DFT results

We ran r²SCAN on MgIrSn [Pnma] and found that its imaginary dielectric function ε2 (interband only) at 3 eV is 10 and its imaginary dielectric function ε2 (interband only) at 5 eV is 7.0.
We ran r²SCAN on Na4ThMo4O16 [I41/a] and found that its electron eff. mass (ab plane) is 3.4 m_0 and its electron mass parallel to the c-axis is 6.8 m_0.
When YAl3Ge3 [R-3] is calculated with r²SCAN, the imaginary dielectric function ε2 (interband only) at 0.5 eV is 1.6, the imaginary dielectric function ε2 (interband only) at 0.75 eV is 1.3, the imaginary dielectric function ε2 (interband only) at 1 eV is 5.8, the imaginary dielectric function ε2 (interband only) at 1.25 eV is 11, the imaginary dielectric function ε2 (interband only) at 1.5 eV is 19 and the imaginary dielectric function ε2 (interband only) at 2 eV is 14.
When a neutral V_Cr center in CrNi6Sb [P4/mmm] (32-atom supercell, elemental reference states) is calculated with r²SCAN (remark: doubtful: the cells may be in different spin or electronic states, so their differences needn't come from the stated change), the E_form is 1.67 eV.
When CaYPdPt [Amm2] is calculated with r²SCAN, the shear modulus of elasticity is 30.1 GPa, the modulus of elasticity is 80.1 GPa, the Poisson ratio (ν) is 0.33, the crystallographic density Dx is 7.94 g/cc, the B is 77.9 GPa and the universal anisotropy index A^U is 0.62.
We ran r2SCAN + spin-orbit coupling on ordered Mg0.125Cd0.875Te [F-43m] and found that its intrinsic carrier concentration at 600 K is 1.8e+14 per cm³ and its intrinsic carrier concentration at 900 K is 1.5e+16 per cm³.
When TaCoIrNi [Pmmm] is calculated with vdW-DF-C09 (remark: doubtful: it includes the strain energy of another functional's geometry), the E_f is -0.46 eV/atom.
We ran r2SCAN+rVV10 on Rb4Ce3MnS8 [R-3m] and found that its dNN(Mn–S) is 2.74 Å, its dNN(Ce–S) is 2.81 Å and its dNN(Rb–S) is 3.29 Å.
We ran HSE06 + spin-orbit coupling on n-type carriers in HfSnO3 [R-3] and found that its (S²σ/τ)_max at T = 300 K is 24 ×10¹⁰ W/(m K² s), its (S²σ/τ)_max at T = 600 K is 43 ×10¹⁰ W/(m K² s) and its (S²σ/τ)_max at T = 900 K is 56 ×10¹⁰ W/(m K² s).
We ran GGA-PBEsol on TiNi5Al4 [P4/mmm] and found that its bulk modulus B0 is 172 GPa.
We ran r2SCAN+U shifted to the HSE06 gap on NaFe(SeO3)2 [Pnma] and found that its long-wavelength refractive index is 1.95, its clamped-ion dielectric permittivity ε(∞) is 3.79, its RI at 589 nm is 2.02, its Δn(λ → ∞) is 0.126, its birefringence Δn at 589 nm is 0.144 and its Abbe no. is 17.
When Ti2PtNiSi2 [Pmn21] is calculated with r²SCAN, the crystallographic density Dx is 8.062 g/cc, the average nearest-neighbor distance is 2.433 Å, the cell length a is 3.719 Å, the b-axis length is 6.244 Å, the lattice parameter c is 7.197 Å and the mean bond length between the Ni site and its 12 nearest neighbours is 2.678 Å.
We ran r2SCAN+U on FeB4O7 [P21/m] (evaluated at temperature T = 300 K) and found that its κ_lat (a axis) is 10 W/mK, its lattice thermal conductivity along [010] is 13 W/mK and its κph ∥ c is 9.6 W/mK.
We ran r2SCAN+U on La2NiPuO8 [P-1] and found that its E_f is -2.69 eV/atom.
We ran r²SCAN on the 193Ir Mössbauer spectrum of Ag3IrCl2F6 [C2/m] and found that its isomer shift (IS) at the Ir site relative to Ir metal is -1.08 mm/s.
When Cs3TlF6 [I4/mmm] is calculated with r²SCAN, the crystallographic density Dx is 4.87 g/cc, the energy above the convex hull of competing phases is 66 meV atom⁻¹ and the cohesive energy per atom is 3.52 eV/atom.
We ran r2SCAN+U on Pr2NiO4 [Cmce] (remark: has imaginary modes; without LO-TO splitting) and found that its ω_max(Γ) is 708 cm⁻¹.
When Ba3Ca2Ge2N6 [C2/c] is calculated with r²SCAN, the elastic stiffness constant C11 is 152 GPa, the elastic stiffness constant C12 is 64.8 GPa, the elastic stiffness constant C13 is 40.8 GPa, the elastic stiffness constant C22 is 95.8 GPa, the elastic stiffness constant C23 is 49.1 GPa and the elastic stiffness constant C33 is 119 GPa.
We ran r2SCAN+D3(BJ) on BaInGa2Ge [Imm2] and found that its electronic density of states near the Fermi level (within about 0.2 eV) is 0.260 states/eV per atom.
We ran r2SCAN+rVV10 on Cs3Ce2DyS6 [C2/m] and found that its energy separation to the next valence band of the same spin is 0.00 eV and its energy distance to the opposite-spin VBM is 2.02 eV.
We ran r²SCAN on WAlS4 [P21/c] and found that its shear sound speed (polycrystalline) is 3.320 km s⁻¹ and its Debye temperature (elastic) is 413.5 K.
When SrV4O10 [Cm] is calculated with r2SCAN+U (remark: without LO-TO splitting), the ω_max(Γ) is 1024 cm⁻¹.
We ran r²SCAN on Sr3Pt3Zn2 [Cmcm] and found that its optical reflectivity R at 450 nm is 42 %, its optical reflectivity R at 550 nm is 48 %, its optical reflectivity R at 633 nm is 51 % and its optical reflectivity R at 650 nm is 50 %.
We ran r²SCAN on La4FeRu3As4O4 [P-4m2] and found that its oxygen 2p density of states at the Fermi energy per eV per oxygen atom is 0.007.